crystal; space group; system; functional; remark; result
AlIn3Ti4; P4/mmm, #123; -; r2SCAN; -; "E above hull 5 meV per atom; cohesion energy 3.99 eV per atom; electronic DOS g(EF) 0.62 per eV per atom; Sommerfeld parameter γ from the bare DOS at EF 11.76 mJ/(mol K²); mass per unit volume 6.36 g/cm^3"
Nb3Hf3GeSi2; P-62m; -; PBEsol+DMFT; -; Sommerfeld constant 11.781 mJ/(mol K²)
Co4Ag; I4/m, #87; in the RhCo4 lattice; PBEsol+DMFT; -; Sommerfeld constant 81.85 mJ/(mol K²)
Li8AuCd3; Cm; -; r2SCAN; -; "E above hull 15 meV per atom; cohesion energy 1.87 eV per atom; electronic DOS g(EF) 0.35 per eV per atom; Sommerfeld parameter γ from the bare DOS at EF 10.0 mJ/(mol K²); mass per unit volume 4.68 g/cm^3; E_form (SOC) -0.264 eV per atom"
NiBa2P(11-20) surface; R3m, #160; 4.1 Å thick; PBEsol+DMFT; -; Sommerfeld constant 3.348 mJ/(mol K²)
NdCsS2; R-3m, #166; -; r²SCAN+rVV10; -; "phonon entropy at 50 K 24.0 J/(mol K); phonon entropy at 100 K 60.8 J/(mol K); phonon entropy at 200 K 116.8 J/(mol K); phonon entropy at 298 K 153.6 J/(mol K); phonon entropy at 600 K 221.6 J/(mol K); phonon entropy at 1000 K 272.0 J/(mol K)"
TiZn; P4/mmm; (101) surface, 4.5 Å film; PBEsol+DMFT; -; Sommerfeld constant 11.648 mJ/(mol K²)
PuPdRbS3; P2_1/m, #11; -; r²SCAN+rVV10; -; "E above hull 93 meV per atom; cohesion energy 4.41 eV per atom; electronic DOS g(EF) 0.28 per eV per atom; Sommerfeld parameter γ from the bare DOS at EF 3.90 mJ/(mol K²); mass per unit volume 5.61 g/cm^3; E_form (SOC) -1.385 eV per atom"
Mg5EuAs4; P-3m1, #164; -; r2SCAN; -; "E above hull 19 meV per atom; cohesion energy 3.18 eV per atom; electronic DOS g(EF) 0.07 per eV per atom; Sommerfeld parameter γ from the bare DOS at EF 1.6 mJ/(mol K²); mass per unit volume 4.19 g/cm^3"
Ga4InRhY; P4/mmm, #123; -; r2SCAN; -; "E above hull 27 meV per atom; cohesion energy 3.93 eV per atom; electronic DOS g(EF) 0.25 per eV per atom; Sommerfeld parameter γ from the bare DOS at EF 4.13 mJ/(mol K²); mass per unit volume 7.36 g/cm^3"
non-crystalline Se-Sb-Te-As (20 at.% Sb, 17 at.% Te and 10 at.% As, balance Se); -; -; r²SCAN+rVV10; a learned potential made the glass; "phonon entropy Sph (T = 300 K) 5.48 k_B per atom; zero-point vibrational energy 21.8 meV per atom"
Ga2Nb3Ti; Cmmm, #65; -; r2SCAN; -; "E above hull 113 meV per atom; cohesion energy 5.25 eV per atom; electronic DOS g(EF) 0.63 per eV per atom; Sommerfeld parameter γ from the bare DOS at EF 8.94 mJ/(mol K²); mass per unit volume 7.74 g/cm^3"